Task: estimate the r2SCAN result for Ag2InF5 (space group Cmcm) (remark: has imaginary modes).
Answer: electronic permittivity 2.52, refractive index 1.59, birefringence 0.050, reflectance below the gap 0.052, electronic polarisability 11.1 Å³ per formula unit and highest polar longitudinal frequency 528 cm-1

Task: estimate the LDA+SOC result for zinc blende Si0.5Ge0.5 (+4.5% [001]/[110] shear strain).
Answer: calculated band gap 0.17 eV
In experiments on Si0.5Ge0.5 (alloy, amorphous), the optical gap is 1.43 eV (film, hydrogenated a-Si,Ge:H, about 50 at.% Ge, magnetron sputtered, Tauc plot).

Q: What does r²SCAN+rVV10 give for C7H9N3O (space group P21/c)?
A: The nearest neighbours (H–N) is 1.01 Å, the nearest neighbours (C–H) is 1.08 Å, the nearest neighbours (C–O) is 1.25 Å and the nearest neighbours (C–C) is 1.39 Å.

Task: estimate the r²SCAN+rVV10 result for Pd(001) in contact with MgCO3(10−14) (remark: this method failed a lab check: a work of adhesion's change between two substrates).
Answer: work of separation 0.690 J/m², work of adhesion (at most twice the metal's surface energy) 0.693 J/m² and contact angle 132 degrees

Q: What does r²SCAN+rVV10 give for a-Si26.6Na7.1Al3.8O62.5 (remark: a learned potential made the glass)?
A: The density is 2.269 g/cm³, the Young's modulus is 56.330 GPa, the mean coordination of the cations is 4.186, the mean bond length is 1.827 Å and the formation energy is -2.921 eV/atom.

Q: What does r²SCAN+rVV10 give for AgMnTe2 (space group P1)?
A: The net magnetic moment is 0.00 μB/atom.

Q: What does r²SCAN+rVV10 give for LiNiIn4 (space group I4/mcm)?
A: The density is 7.40 g/cm³, the energy above competing phases is 42 meV/atom, the cohesive energy is 3.05 eV/atom and the states at Fermi level is 0.34 per eV per atom.

Q: What does LDA give for ordered Ba0.25Sr0.75S (space group P4/mmm)?
A: The elastic Debye temperature is 316.7 K.

Q: What does r2SCAN give for Fe2CoPdPt4 (space group P4mm)?
A: The electrons per atom (filled shells, Fe 3d) is 6.5, the band centre from the Fermi level (filled shells, Fe 3d) is -3.35 eV, the electrons per atom (filled shells, Co 3d) is 7.6, the band centre from the Fermi level (filled shells, Co 3d) is -2.78 eV, the electrons per atom (filled shells, Pd 4d) is 9.3 and the band centre from the Fermi level (filled shells, Pd 4d) is -2.61 eV.

Q: What does r²SCAN with spin–orbit coupling give for n-type carriers in Ba3Te2O9 (space group P63/mmc)?
A: The Seebeck coefficient at 900 K (doping 1e+18 per cm³) is -548 μV/K, the Seebeck coefficient at 900 K (doping 1e+19 per cm³) is -350 μV/K and the Seebeck coefficient at 900 K (doping 1e+20 per cm³) is -164 μV/K.

Q: What does r²SCAN+rVV10 give for Zn3P2(101) covered by Ti2O(0001) (remark: this method failed a lab check: work of separation)?
A: The work of separation is 2.96 J/m².

Task: estimate the r²SCAN+rVV10 result for La4FeSb2Se10 (space group Pbcm).
Answer: band centre from the valence band top (filled shells, Sb 5s) -9.40 eV, electrons per atom (filled shells, Sb 5p) 2.5, electrons per atom (filled shells, Se 4p) 4.6 and band centre from the valence band top (filled shells, Se 4p) -3.15 eV

Task: estimate the r2SCAN result for Nb2NiRh (space group P4/mmm).
Answer: mean Bader charge (Nb) 0.90 e, mean Bader charge (Ni) -0.65 e and mean Bader charge (Rh) -1.15 e

Task: estimate the r2SCAN result for Cs2TiW3O12 (space group R-3m).
Answer: energy above hull 0.0 meV/atom, cohesive energy 6.12 eV/atom, density 6.48 g/cm³ and formation energy with spin-orbit coupling -2.556 eV/atom

Task: estimate the r²SCAN+rVV10 result for RbBiZnS3 (space group P21/m).
Answer: field gradient Vzz (Rb) -2.08 ×10²¹ V/m², field gradient's asymmetry (Rb) 0.72, quadrupole coupling size (Rb) 6.70 MHz, highest NQR line (Rb) 3.63 MHz, field gradient Vzz (Bi) -16.4 ×10²¹ V/m² and field gradient's asymmetry (Bi) 0.25

Task: estimate the r²SCAN+rVV10 result for amorphous indium-germanium-tellurium-selenium (11 at.% In, 44 at.% Ge, 18 at.% Te and 27 at.% Se) (remark: a learned potential made the glass).
Answer: density 5.32 g/cm³

Q: What does r²SCAN+rVV10 shifted to the HSE06 gap give for LiTl2CuTe2 (space group Ibam)?
A: The refractive index at 589 nm (along a) is 4.38, the refractive index at 589 nm (along b) is 4.13 and the refractive index at 589 nm (along c) is 4.65.

Task: estimate the r²SCAN with spin–orbit coupling result for positive charge carriers (holes) in langasite-type CTGS (remark: The holes are so heavy that they may hop rather than move in bands, which the calculation assumes).
Answer: Seebeck coefficient at 300 K (doping 1e+18 per cm³) 816 μV/K, Seebeck coefficient at 300 K (doping 1e+19 per cm³) 618 μV/K, Seebeck coefficient at 300 K (doping 1e+20 per cm³) 420 μV/K and Seebeck coefficient at 300 K (doping 1e+21 per cm³) 222 μV/K

Q: What does r2SCAN give for SnSbO4 (space group Cmmm)?
A: The electronic permittivity is 6.32, the ionic permittivity is 20.1, the refractive index is 2.51, the birefringence is 0.424, the reflectance below the gap is 0.186 and the electronic polarisability is 11.7 Å³ per formula unit.

Task: estimate the PET-OMat-S (machine-learned potential) result for PdPtB (space group P2/m).
Answer: volume 13.1 Å³/atom

Task: estimate the r²SCAN+rVV10 result for Na(H2SO4)3(HSO4) (space group P1).
Answer: elastic constant (C24) -9.5 GPa, elastic constant (C25) -2.6 GPa, elastic constant (C26) -1.5 GPa, elastic constant (C34) -0.6 GPa, elastic constant (C35) 2.0 GPa and elastic constant (C36) 3.7 GPa

Q: What does r2SCAN give for Ba2Cu2SeSF2 (space group P4mm)?
A: The static dielectric constant is 13.2.

Task: estimate the HSE06 result for KMgInP2 (space group C2/m).
Answer: calculated band gap 1.82 eV

Task: estimate the r²SCAN+rVV10 result for 1T-tantalum diselenide.
Answer: interband ε2 (0.5 eV) 10, interband ε2 (0.75 eV) 14, interband ε2 (1 eV) 16, interband ε2 (1.25 eV) 14, interband ε2 (1.5 eV) 11 and interband ε2 (2 eV) 4.2